{"formula": "K2LiIrH6", "sg": "P-3m1", "xc": "DFT-HSE06", "computed least direct gap [eV]": 4.69, "computed band gap with spin-orbit coupling [eV]": 4.30, "computed least direct gap with spin-orbit coupling [eV]": 4.40}
{"formula": "CaMn2O4", "sg": "I41/a", "xc": "r2SCAN+U", "computed least direct gap [eV]": 2.13}
{"formula": "Na3 Nd1 Pr2 Se6", "sg": "C2/m", "xc": "DFT-HSE06", "remark": "4f levels left out", "computed least direct gap [eV]": 2.89}
{"formula": "CaTbCuSe3", "sg": "Cmcm", "xc": "DFT-HSE06", "remark": "4f levels left out", "computed least direct gap [eV]": 2.07}
{"formula": "Al2 Bi1 P2 S8 Sb1 Te1", "sg": "P1", "xc": "DFT-HSE06", "computed least direct gap [eV]": 0.80}
{"formula": "Mg2VWO6", "sg": "P1", "xc": "DFT-HSE06", "computed least direct gap [eV]": 1.27}